{"formula": "spinel MgSc2Se4", "sg": "Fd-3m, no. 227", "case": "Sc-site Zr", "xc": "r2SCAN with HSE06 band edges", "luminescence band width at 300 K for capture of a hole by the defect with charge 0 [eV]": 0.27}
{"formula": "CdAlSbTe", "sg": "R3m", "case": "Sb vacancy", "xc": "r2SCAN+rVV10 with HSE06 band edges", "remark": "further charges may be stable", "luminescence band width at 300 K for capture of a hole by the defect with charge -2 [eV]": 0.24}
{"formula": "BaAl2Te4", "sg": "P4/nbm, no. 125", "case": "Te self-interstitial", "xc": "r2SCAN+rVV10 with HSE06 band edges", "luminescence band width at 300 K for capture of a hole by the defect with charge +1 [eV]": 0.38}
{"formula": "M-type TbTaO4", "case": "missing O atom, site 8f at 0.24 0.47 0.21", "xc": "r2SCAN with HSE06 band edges", "luminescence band width at 300 K for capture of a hole by the defect with charge +1 [eV]": 0.69}
{"formula": "CdAl4As4Se", "sg": "R3m", "case": "Se vacancy", "xc": "r2SCAN with HSE06 band edges", "remark": "further charges may be stable", "luminescence band width at 300 K for capture of a hole by the defect with charge -1 [eV]": 0.33}
{"formula": "orpiment (As2S3)", "sg": "P2_1/c, no. 14", "case": "S-site Cl, site 4e at 0.06 0.71 0.12", "xc": "r2SCAN+rVV10 with HSE06 band edges", "luminescence band width at 300 K for capture of a hole by the defect with charge 0 [eV]": 0.45}
{"formula": "TaI2Cl2", "sg": "Immm", "case": "Se on Cl's site", "xc": "r2SCAN+rVV10 with HSE06 band edges", "luminescence band width at 300 K for capture of a hole by the defect with charge -1 [eV]": 0.33}
{"formula": "LiScO2", "sg": "I4_1/amd, no. 141", "case": "O-site N", "xc": "r2SCAN with HSE06 band edges", "PL band width W(300 K) for electron capture by the 0 state [eV]": 0.75}
{"formula": "K4SnO4", "sg": "P-1, no. 2", "case": "missing O atom, site 2i at 0.03 0.8 0.88", "xc": "r2SCAN with HSE06 band edges", "remark": "further charges may be stable", "luminescence band width at 300 K for capture of a hole by the defect with charge 0 [eV]": 0.54}
{"formula": "Ge4SeS3", "sg": "P-1", "case": "Ga on Ge's site, site 2i at 0.38 0.25 0.88", "xc": "DD-RSH-CAM", "PL band width W(300 K) for electron capture by the 0 state [eV]": 0.38}
{"formula": "Y2Mo3O12", "sg": "P-42_1m, no. 113", "case": "antisite Mo on the Y sublattice", "xc": "r2SCAN with HSE06 band edges", "PL band width W(300 K) for electron capture by the +2 state [eV]": 0.61}
{"formula": "SiP2O7", "sg": "P6_3/m, no. 176", "case": "Si-site vanadium", "xc": "r2SCAN with HSE06 band edges", "PL band width W(300 K) for electron capture by the 0 state [eV]": 0.81}